Computed values

| Crystal | Symmetry | System | Method | Remark | Result |
|---|---|---|---|---|---|
| PrP5 | P2_1/m | at 600 K | DFT (r2SCAN) | - | Λ_median of heat-carrying phonons 27 nm; median group velocity of heat-carrying phonons 2.8 km/s; κ-weighted median phonon relaxation time 8.4 ps |
| MnF4 | Cmce | - | r2SCAN+U+rVV10 | - | exfoliation energy 17.5 meV/Å²; per-atom exfoliation energy 41 meV/atom; monolayer E_vac − E_VBM 10.18 eV; depth of the monolayer conduction band minimum below the vacuum level 8.71 eV |
| Y3PSe2 | Immm | - | DFT (r2SCAN) | metallic, and in good metals electrons carry most of the heat | B/G 1.62; longitudinal sound velocity 5.34 km/s; transverse sound velocity 3.11 km/s; mean acoustic wave velocity 3.45 km/s; T_Debye 358 K; amorphous limit of the lattice thermal conductivity 0.78 W/(m·K) |
| Ru18Ni2Ti9B8 | P4/mbm | - | DFT (r2SCAN) | - | Ni magnetic moment 0.93 μ_B |